Computed values

monoclinic Rb3Ni3PtO8 (space group C2/m) by r2SCAN+U (remark: the magnetic order is undecided) -> maximum magnetic moment on an individual atom 1.19 μB, μ_0M_s 0.17 T, unsigned degree of spin polarisation at EF 100 %, lowest energy among non-FM spin configurations, referenced to FM 1 meV per magnetic atom
cubic CaPb3 (space group Pm-3m) by PBEsol -> density of electronic states g(E) within roughly 0.2 eV on either side of the Fermi level 0.375 states/eV per atom, polycrystalline shear modulus in the Voigt-Reuss-Hill approximation 19.05 GPa, E_VRH 49.95 GPa, single-crystal elastic constant C11 62.41 GPa, single-crystal elastic constant C12 34.74 GPa, single-crystal elastic constant C44 23.61 GPa
breithauptite (nickel antimonide) (space group P6_3/mmc), (10-10)-oriented surface, 13.6 Å film by LDA -> theoretical Eg 0.0 eV
MnSi2O5 (space group C2/c) by r2SCAN+U -> ρ 4.08 g/cm^3, energy relative to competing phases 73 meV atom⁻¹
rhombohedral MgGeO2 (space group R-3m) by HSE06@PBE -> theoretical Eg 1.9 eV
r-BN (space group R3m), sheet, 1 layer by LDA -> cleavage energy Ecl 0.2 J/m²
rhombohedral As2Se3 (arsenic selenide) (space group R-3m), ultrathin sheet, 2 layers by LDA -> cleavage energy Ecl 0.3 J/m²
rhombohedral MgZnSe2 (space group R-3m) by GLLB-SC (remark: doubtful) -> directionally averaged hole effective mass (harmonic mean) 0.608 m₀